DFT results

1. Pt9Zn2Ga in P4/mmm: r²SCAN calculated Eg^SOC 0.00 eV
2. orthorhombic Rh₂TaZr in Amm2: r²SCAN calculated Eg^SOC 0.00 eV
3. tetragonal Al₄Au₂GeLa in P4/nmm: r²SCAN calculated Eg^SOC 0.00 eV
4. monoclinic Am₂CrO₆Ta in C2/m: r2SCAN+U calculated Eg^SOC 0.00 eV